tetragonal MgMnPd6 (I4mm) was studied in DFT (r2SCAN), where its unit cell volume (Z = 2) equals 240.8 Å³.
Within r2SCAN+rVV10, monoclinic K3TlS3 (C2/m) is found to have a unit cell volume (Z = 4) of 861.6 Å³.
orthorhombic LiFeSnO4 (Pnma) was studied in r2SCAN+U, where its unit-cell volume (28 atoms) equals 318.6 Å³ and its volume per atom equals 11.38 Å³.
Within DFT (PBEsol), hexagonal CaRh3GaGe (P-6m2) is found to have a volume of the conventional unit cell of 100.9 Å³ and a number of formula units Z of 1.